Calculations on W18O49 (space group P2/m) with r2SCAN+rVV10 yield a unit cell volume of 877.0 Å³, a number of formula units Z of 1 and a volume per atom of 13.09 Å³.

With r2SCAN meta-GGA, we obtain for Ca2MnAu4Ga3 (space group P-4m2) a volume of the unit cell of 204.2 Å³, a number of atoms in the cell of 10 and a volume per atom of 20.42 Å³.